compound & symmetry & system & method & remark & result \\
\hline
Sr$_{6}$TiO$_{8}$ & Fm$\bar{3}$m & aluminum substitutional on titanium (AlTi) & r2SCAN with HSE06 band edges & further charges may be stable & ZPL of the conduction-band-to-defect transition (initial charge state 0) 3.41 eV; Franck–Condon relaxation energy on electron trapping by the 0 charge state 1.21 eV; mean phonon energy ħω for electron capture at q = 0 50 meV; lower limit on the Huang–Rhys factor for electron capture by a center of charge 0 24.0; classical nonradiative multiphonon (NMP) barrier for electron capture in charge state 0 1.01 eV; peak photon energy emitted if electron capture by the 0 charge state is radiative 2.21 eV \\
KNaS & Pnma & fluorine substitutional on sulfur (FS) & r2SCAN with HSE06 band edges & - & ZPL (h⁺ capture at q = 0) 2.89 eV; reorganization energy for hole capture by the q = 0 defect 0.81 eV; mean phonon energy of the q → q + 1 hole-capture transition with q = 0 26 meV; lower bound on the electron–phonon coupling strength (Huang–Rhys S) for hole capture at defect charge 0 31.1; classical hole capture barrier (q = 0) 1.34 eV; luminescence band maximum for radiative capture of a hole by the defect with charge 0 2.08 eV \\
CdSnF$_{6}$ & R$\bar{3}$ & cadmium vacancy (VCd) & r2SCAN with HSE06 band edges & further charges may be stable & ZPL of the conduction-band-to-defect transition (initial charge state -1) 2.69 eV; Franck–Condon relaxation energy on electron trapping by the -1 charge state 2.07 eV; mean phonon energy ħω for electron capture at q = -1 39 meV; lower limit on the Huang–Rhys factor for electron capture by a center of charge -1 52.4; classical nonradiative multiphonon (NMP) barrier for electron capture in charge state -1 0.05 eV \\
Ga$_{2}$GeO$_{5}$ & Cmcm & gallium antisite on the germanium site (GaGe) & r2SCAN with HSE06 band edges & - & ZPL of the conduction-band-to-defect transition (initial charge state 0) 3.18 eV; Franck–Condon relaxation energy on electron trapping by the 0 charge state 1.32 eV; mean phonon energy ħω for electron capture at q = 0 55 meV; lower limit on the Huang–Rhys factor for electron capture by a center of charge 0 23.9; classical nonradiative multiphonon (NMP) barrier for electron capture in charge state 0 0.65 eV; peak photon energy emitted if electron capture by the 0 charge state is radiative 1.85 eV \\
C & Fd-3m & interstitial Cr & DD-RSH-CAM & - & ZPL (h⁺ capture at q = -1) 3.89 eV; reorganization energy for hole capture by the q = -1 defect 0.16 eV; mean phonon energy of the q → q + 1 hole-capture transition with q = -1 96 meV; classical hole capture barrier (q = -1) 21.69 eV; luminescence band maximum for radiative capture of a hole by the defect with charge -1 3.73 eV; spectral width of the emission at T = 300 K (h⁺ capture, initial q = -1) 0.30 eV \\
ScAlO$_{3}$ perovskite & - & oxygen interstitial (O$_{i}$) & r2SCAN with HSE06 band edges & further charges may be stable & ZPL of the conduction-band-to-defect transition (initial charge state -1) 3.46 eV; Franck–Condon relaxation energy on electron trapping by the -1 charge state 1.83 eV; mean phonon energy ħω for electron capture at q = -1 76 meV; lower limit on the Huang–Rhys factor for electron capture by a center of charge -1 24.0; classical nonradiative multiphonon (NMP) barrier for electron capture in charge state -1 0.36 eV; peak photon energy emitted if electron capture by the -1 charge state is radiative 1.62 eV \\
Sm(SeO$_{3}$)Cl & Pnma & chlorine interstitial (Cl$_{i}$) & r2SCAN with HSE06 band edges & further charges may be stable & ZPL of the conduction-band-to-defect transition (initial charge state 0) 4.39 eV; Franck–Condon relaxation energy on electron trapping by the 0 charge state 1.75 eV; peak photon energy emitted if electron capture by the 0 charge state is radiative 2.65 eV; PL FWHM (300 K, electron capture, initial charge 0) 0.76 eV \\
HfTiO$_{4}$ & P$\bar{1}$ & hydrogen interstitial defect (H$_{i}$) & r2SCAN with HSE06 band edges & further charges may be stable & ZPL (h⁺ capture at q = 0) 4.04 eV; reorganization energy for hole capture by the q = 0 defect 0.62 eV; mean phonon energy of the q → q + 1 hole-capture transition with q = 0 84 meV; lower bound on the electron–phonon coupling strength (Huang–Rhys S) for hole capture at defect charge 0 7.3; classical hole capture barrier (q = 0) 4.76 eV; luminescence band maximum for radiative capture of a hole by the defect with charge 0 3.43 eV \\
BaIn$_{2}$O$_{4}$ & P2$_{1}$/c & oxygen interstitial (O$_{i}$) & r2SCAN with HSE06 band edges & further charges may be stable & ZPL (h⁺ capture at q = -2) 1.73 eV; reorganization energy for hole capture by the q = -2 defect 0.94 eV; mean phonon energy of the q → q + 1 hole-capture transition with q = -2 24 meV; lower bound on the electron–phonon coupling strength (Huang–Rhys S) for hole capture at defect charge -2 39.9; classical hole capture barrier (q = -2) 0.16 eV; luminescence band maximum for radiative capture of a hole by the defect with charge -2 0.78 eV \\
Dy1 P1 S1 Se3 & P$\bar{1}$ & F$_\text{Se}$ defect, Wyck. 2i, x/a = 0.07, y/b = 0.04, z/c = 0.73 & r2SCAN+rVV10 with HSE06 band edges & - & ZPL (h⁺ capture at q = -1) 1.18 eV \\
SrAl$_{4}$O$_{7}$ & C2/c & magnesium substitutional on aluminum (MgAl), on the 8f position with (x, y, z) = (0.12, 0.44, 0.77) & r2SCAN with HSE06 band edges & - & ZPL of the conduction-band-to-defect transition (initial charge state 0) 4.28 eV; Franck–Condon relaxation energy on electron trapping by the 0 charge state 1.40 eV; mean phonon energy ħω for electron capture at q = 0 70 meV; lower limit on the Huang–Rhys factor for electron capture by a center of charge 0 20.1; classical nonradiative multiphonon (NMP) barrier for electron capture in charge state 0 1.47 eV; peak photon energy emitted if electron capture by the 0 charge state is radiative 2.88 eV \\
h-YInO$_{3}$ & - & manganese substitutional on indium (MnIn) & DFT-HSE06 & further charges may be stable & ZPL of the conduction-band-to-defect transition (initial charge state +1) 2.84 eV; Franck–Condon relaxation energy on electron trapping by the +1 charge state 1.19 eV; mean phonon energy ħω for electron capture at q = +1 73 meV; lower limit on the Huang–Rhys factor for electron capture by a center of charge +1 16.4; classical nonradiative multiphonon (NMP) barrier for electron capture in charge state +1 0.57 eV; peak photon energy emitted if electron capture by the +1 charge state is radiative 1.65 eV \\
H-type La$_{2}$Si$_{2}$O$_{7}$ & - & carbon substitutional on oxygen (CO), on the 2i (0.3, 0.9, 0.98) site & r2SCAN with HSE06 band edges & further charges may be stable & ZPL of the conduction-band-to-defect transition (initial charge state 0) 3.62 eV; classical nonradiative multiphonon (NMP) barrier for electron capture in charge state 0 0.01 eV \\
Ag$_{2}$Ga$_{2}$TeS$_{3}$ & C2 & sulfur vacancy (VS), direct coordinates 0.25 0.71 0.7, Wyckoff symbol 4c & r2SCAN with HSE06 band edges & further charges may be stable & ZPL (h⁺ capture at q = -1) 1.48 eV; reorganization energy for hole capture by the q = -1 defect 0.22 eV; mean phonon energy of the q → q + 1 hole-capture transition with q = -1 24 meV; classical hole capture barrier (q = -1) 1.82 eV; luminescence band maximum for radiative capture of a hole by the defect with charge -1 1.26 eV; spectral width of the emission at T = 300 K (h⁺ capture, initial q = -1) 0.26 eV \\
C10H8N6Se2Zn & Cmce & O on N's site, site 8f at 0 0.1 0.86 & r2SCAN+rVV10 with HSE06 band edges & - & ZPL (h⁺ capture at q = 0) 2.10 eV; reorganization energy for hole capture by the q = 0 defect 1.45 eV; mean phonon energy of the q → q + 1 hole-capture transition with q = 0 69 meV; lower bound on the electron–phonon coupling strength (Huang–Rhys S) for hole capture at defect charge 0 21.1; classical hole capture barrier (q = 0) 0.07 eV \\
1T-HfS$_{2}$ & - & molybdenum substitutional on hafnium (MoHf) & r2SCAN+rVV10 with HSE06 band edges & further charges may be stable & ZPL (h⁺ capture at q = -1) 1.29 eV; reorganization energy for hole capture by the q = -1 defect 0.30 eV; mean phonon energy of the q → q + 1 hole-capture transition with q = -1 32 meV; lower bound on the electron–phonon coupling strength (Huang–Rhys S) for hole capture at defect charge -1 9.5; classical hole capture barrier (q = -1) 0.80 eV; luminescence band maximum for radiative capture of a hole by the defect with charge -1 0.99 eV \\
MgZnSn$_{2}$As$_{4}$ & I$\bar{4}$ & magnesium vacancy (VMg) & r2SCAN+rVV10 with HSE06 band edges & further charges may be stable & ZPL of the conduction-band-to-defect transition (initial charge state +1) 0.56 eV; Franck–Condon relaxation energy on electron trapping by the +1 charge state 0.20 eV; mean phonon energy ħω for electron capture at q = +1 17 meV; lower limit on the Huang–Rhys factor for electron capture by a center of charge +1 11.9; classical nonradiative multiphonon (NMP) barrier for electron capture in charge state +1 0.16 eV; peak photon energy emitted if electron capture by the +1 charge state is radiative 0.36 eV \\
WMoS$_{4}$ & Amm2 & tungsten vacancy (VW) & r2SCAN+rVV10 with HSE06 band edges & further charges may be stable & ZPL (h⁺ capture at q = -2) 0.79 eV; reorganization energy for hole capture by the q = -2 defect 0.04 eV; luminescence band maximum for radiative capture of a hole by the defect with charge -2 0.75 eV; spectral width of the emission at T = 300 K (h⁺ capture, initial q = -2) 0.11 eV \\
Sr(OH)$_{2}$ & Pnma & lithium substitutional on strontium (LiSr) & r2SCAN with HSE06 band edges & further charges may be stable & ZPL of the conduction-band-to-defect transition (initial charge state 0) 4.09 eV; Franck–Condon relaxation energy on electron trapping by the 0 charge state 1.75 eV; mean phonon energy ħω for electron capture at q = 0 106 meV; classical nonradiative multiphonon (NMP) barrier for electron capture in charge state 0 0.78 eV; peak photon energy emitted if electron capture by the 0 charge state is radiative 2.34 eV; PL FWHM (300 K, electron capture, initial charge 0) 1.03 eV \\
Li$_{8}$Ta$_{2}$O$_{9}$ & P$\bar{1}$ & dysprosium substitutional on lithium (DyLi), on the 2i (0.29, 0.63, 0.05) site & r2SCAN with HSE06 band edges & further charges may be stable & ZPL (h⁺ capture at q = +1) 4.73 eV; mean phonon energy of the q → q + 1 hole-capture transition with q = +1 79 meV; luminescence band maximum for radiative capture of a hole by the defect with charge +1 3.64 eV \\
Ca4GeP4 & P42/nmc & Cr on Ge's site & r2SCAN with HSE06 band edges & further charges may be stable & ZPL of the conduction-band-to-defect transition (initial charge state +1) 0.43 eV; Franck–Condon relaxation energy on electron trapping by the +1 charge state 0.24 eV; mean phonon energy ħω for electron capture at q = +1 41 meV; lower limit on the Huang–Rhys factor for electron capture by a center of charge +1 5.8; classical nonradiative multiphonon (NMP) barrier for electron capture in charge state +1 0.04 eV \\
β-Si$_{3}$N$_{4}$ & - & manganese interstitial defect (Mn$_{i}$) & r2SCAN with HSE06 band edges & - & ZPL of the conduction-band-to-defect transition (initial charge state +2) 2.99 eV; Franck–Condon relaxation energy on electron trapping by the +2 charge state 0.56 eV; mean phonon energy ħω for electron capture at q = +2 88 meV; lower limit on the Huang–Rhys factor for electron capture by a center of charge +2 6.3; classical nonradiative multiphonon (NMP) barrier for electron capture in charge state +2 2.67 eV; peak photon energy emitted if electron capture by the +2 charge state is radiative 2.44 eV \\
Ba$_{2}$AsSe$_{3}$Br & Pnma & potassium substitutional on barium (KBa), direct coordinates 0.13 0.25 0.14, Wyckoff symbol 4c & r2SCAN+rVV10 with HSE06 band edges & further charges may be stable & ZPL of the conduction-band-to-defect transition (initial charge state 0) 2.12 eV; Franck–Condon relaxation energy on electron trapping by the 0 charge state 0.45 eV; mean phonon energy ħω for electron capture at q = 0 19 meV; lower limit on the Huang–Rhys factor for electron capture by a center of charge 0 23.9; classical nonradiative multiphonon (NMP) barrier for electron capture in charge state 0 1.57 eV; peak photon energy emitted if electron capture by the 0 charge state is radiative 1.67 eV \\
Pb$_{5}$Zr$_{4}$TiO$_{15}$ & Cm & oxygen vacancy (VO), site multiplicity 4, Wyckoff letter b, coordinates 0.16, 0.24, 0.12 & r2SCAN with HSE06 band edges & further charges may be stable & ZPL (h⁺ capture at q = 0) 2.90 eV; reorganization energy for hole capture by the q = 0 defect 0.78 eV; mean phonon energy of the q → q + 1 hole-capture transition with q = 0 47 meV; classical hole capture barrier (q = 0) 1.46 eV; luminescence band maximum for radiative capture of a hole by the defect with charge 0 2.13 eV; spectral width of the emission at T = 300 K (h⁺ capture, initial q = 0) 0.53 eV \\